We ran r2SCAN+rVV10 on glassy Zn0.58Si0.3W0.12O1.54 (remark: a learned potential made the glass) and found that its Cahill-Pohl minimum thermal conductivity at 300 K is 0.87 W/(m K), its Cahill-Pohl minimum thermal conductivity at high temperature is 0.96 W/(m K), its longitudinal speed of sound is 4.67 km/s and its transverse speed of sound is 2.46 km/s.
When electrons in YScF6 (Fm-3m) is calculated with r2SCAN + spin-orbit coupling, the Seebeck coefficient at 600 K (doping 1e+18 per cm³) is -826 μV/K, the Seebeck coefficient at 600 K (doping 1e+19 per cm³) is -628 μV/K, the Seebeck coefficient at 600 K (doping 1e+20 per cm³) is -430 μV/K and the Seebeck coefficient at 600 K (doping 1e+21 per cm³) is -231 μV/K.
When C8H10Cu2F4N4O2 (P21/c) is calculated with HSE06, the sizes of the largest moments within atomic spheres (Cu) is 0.79 μB.
We ran r²SCAN on Ni12Pt3Cu (P4/mmm) and found that its nearest neighbours (Ni–Cu) is 2.47 Å, its nearest neighbours (Ni–Ni) is 2.47 Å and its nearest neighbours (Ni–Pt) is 2.55 Å.
When CrNbCN (C2/m) is calculated with r²SCAN, the formation energy is -0.67 eV per atom.
We ran r²SCAN on In2SnTeO8 (Cmmm) (at 600 K) and found that its lattice thermal conductivity is 9.9 W/(m K), its isotopically pure lattice thermal conductivity is 9.9 W/(m K), its lattice thermal conductivity in 100 nm grains is 6.9 W/(m K), its lattice thermal diffusivity is 3.2 mm²/s, its isochoric heat capacity is 3.08 MJ/(m³ K) and its heat capacity weighted anharmonic linewidth percent of frequency is 2.5.
When MnAmOTe2 (C2/m) is calculated with r²SCAN, the elastic constant (C46) is 3.4 GPa.
When NaCa2PbCl8 (P2/m) is calculated with r2SCAN+rVV10 shifted to the HSE06 gap, the refractive index at long wavelengths is 2.22, the electronic permittivity is 4.93, the refractive index at 589 nm is 1.66, the birefringence at long wavelengths is 0.329, the birefringence at 589 nm is 0.256 and the onset of direct absorption at 1 per μm is 0.89 eV.
When the Si(111)/Er3Si5 interface, with Al segregation is calculated with r²SCAN, the interface energy is 0.40 J/m².
We ran r²SCAN on Ca2Ir3ZnGe4 (P-4m2) and found that its width of hyperbolic range is 0.00 eV and its mean interband ε2 from 800 to 2500 nm is 44.
We ran r2SCAN+rVV10 on glassy Sn0.79Ge0.16Ga0.05O1.98 (remark: a learned potential made the glass; this method failed its lab check; its conductivities tend to be low) and found that its Allen-Feldman thermal conductivity at 300 K is 0.772 W/(m K) and its thermal diffusivity at 300 K is 0.318 mm²/s.
We ran r²SCAN on La2RhIrIn4 (Amm2) and found that its states at the Fermi level is 0.43 per eV per atom.
When Sc2MgO (P63/mmc) (spin-orbit: if heavy) is calculated with r²SCAN, the resistivity at 300 K of a square wire 8 nm wide in r2SCAN, with any correction for spin-orbit coupling is 30.6 μΩ cm.
We ran r2SCAN+rVV10 on C15H6BrNO3 (P-1) and found that its mean electron effective mass is 3.10 electron masses.
When Li4GdOsO6 (C2) is calculated with r²SCAN, the hole mass (at 7° from a) is 13 m_e, the hole mass (along b) is 15 m_e and the hole mass (at 7° from the normal to the ab plane) is 38 m_e.
When CaPtPb (Pnma) is calculated with r²SCAN, the bulk modulus is 74 GPa.
We ran PBEsol on BaSrTi2O6 (P4mm) and found that its lattice constant a is 3.929 Å, its lattice constant c is 7.925 Å, its density is 5.657 g/cm³, its mean distance to the nearest neighbour is 2.083 Å and its shortest distance from Ti to its first shell of neighbours is 1.848 Å.
When a pair made of O-site N and an interstitial Li atom in zincite (zinc oxide) is calculated with HSE06, the metastable transition level above valence band (+3/+2) is 0.02 eV and the metastable transition level below conduction band (+3/+2) is 2.51 eV.
We ran r2SCAN+rVV10 on a film of orthorhombic Ti9Se2(100) on rhombohedral KDyS2(0001) and found that its shortest distance across is 2.47 Å and its interface dipole is 4.16 eV.
When CsYTe2 (P63/mmc) is calculated with PET-MAD-S 1.6 (machine-learned potential), the volume is 39.5 Å³ per atom.
When SrPb2(BO3)2 (P-3) is calculated with HSE06, the computed layer band gap is 5.03 eV.
We ran r²SCAN on Li3Y2AcS6 (C2/m) and found that its electron density of states mass is 0.92 m_e, its effective density of conduction states at 300 K is 2.2e+19 per cm³, its distance to the next conduction band is 0.45 eV, its hole mass is 1.1 m_e, its hole density of states mass is 1.7 m_e and its effective density of valence states at 300 K is 5.5e+19 per cm³.
We ran r²SCAN on BaFeRuP2 (I-4m2) (remark: The state that began with all its spins parallel has moments of quite other sizes, and lies 129 meV per spin above this order in r2SCAN, which is far less than in the model. So its spins don't follow the model, and none of these values can be relied on) and found that its Neel temperature is 494 K, its mean field temperature is 1160 K, its Curie Weiss temperature is -979 K, its magnon bandwidth is 382 meV and its fastest magnon speed is 140 km/s.
We ran r²SCAN on YMnGe (Pnma) and found that its density of states within about 0.4 eV of the Fermi level is 0.625 states/eV per atom and its largest spin moment on one atom is 3.642 μB.